formula & symmetry & functional & remark & result \\
\hline
LaY3Ag4 & P4/mmm & r2SCAN & - & cell volume V (Z = 1) 198.6 Å³ \\
rhombohedral Li4AuCuSb2 & No. 160 & PBEsol & - & cell volume V (hexagonal axes) 389.5 Å³; number of formula units Z 3 \\
orthorhombic BiTaO4 & No. 52 & MS2 & - & cell volume V (24 atoms) 330.0 Å³ \\
antiperovskite Pr3AlC & - & r2SCAN & - & cell volume V (5 atoms) 136.9 Å³ \\
trigonal Mg3Cd2BeSe6 & No. 156 & PBEsol & - & cell volume V 303.9 Å³; number of formula units Z 1 \\
tetragonal TlAuBi2 & No. 123 & PBE & - & cell volume V (4 atoms) 111.0 Å³ \\
orthorhombic HfZrBeGe3Se & No. 63 & r2SCAN & - & cell volume V 491.7 Å³; number of atoms in the cell 28; volume per atom 17.56 Å³ \\
monoclinic GaAlSb2 & No. 8 & PBE & - & cell volume V (24 atoms) 721.3 Å³; volume per atom 30.06 Å³ \\
orthorhombic In2AsSb & No. 31 & r2SCAN & - & cell volume V 253.9 Å³; number of atoms in the cell 8; volume per atom 31.74 Å³ \\
rhombohedral CuAsSe2 & No. 160 & SevenNet-0 (machine-learned potential) & doubtful: it relaxed to a cell whose proportions differ from the given one's by over 8% & cell volume V (hexagonal axes) 297.6 Å³; number of formula units Z 3 \\
CaScCuS3 & Cmcm & PBEsol & - & cell volume V (Z = 4) 438.3 Å³ \\
trigonal Ga3BN3As & No. 156 & r2SCAN-L & - & cell volume V 104.1 Å³; number of formula units Z 1 \\
orthorhombic HfSnGe2O8 & No. 35 & r2SCAN & - & cell volume V (24 atoms) 259.0 Å³ \\
TiNb2N3 & P-3m1 & r2SCAN & - & cell volume V 61.98 Å³; number of formula units Z 1 \\
orthorhombic CaAuGe & No. 44 & r2SCAN & - & cell volume V (Z = 4) 251.5 Å³; volume per atom 20.96 Å³ \\
Sb2Te2S & R-3m & rev-vdW-DF2 & - & cell volume V (hexagonal axes) 447.6 Å³; number of formula units Z 3 \\